DFT results

We ran r2SCAN on TaFeRu2 (P4/mmm) and found that its Ta 5d PDOS at EF (states/eV/Ta atom) is 0.22, its Fe 3d PDOS at EF (states/eV/Fe atom) is 0.34 and its Ru 4d PDOS at EF (states/eV/Ru atom) is 0.21.

We ran HSE06 on the C 1s core level of Mo3Al2C (P4132) and found that its binding energy EB (EF = 0) is 282.83 eV.

We ran PET-OMat-S (machine-learned potential) on HfNb₃C₄ (Pm-3m) and found that its ΔHf is -0.65 eV atom⁻¹.

When Tl4Y3UTe8 (R-3m) is calculated with r2SCAN+rVV10 shifted to the HSE06 gap, the n∞ is 2.99, the electronic dielectric constant is 8.92, the refractive index at a wavelength of 589 nm is 3.19, the long-wavelength Δn is 0.014, the double refraction for 589 nm light is 0.151 and the direct-transition absorption onset at α = 1 × 10⁴ cm⁻¹ is 1.09 eV.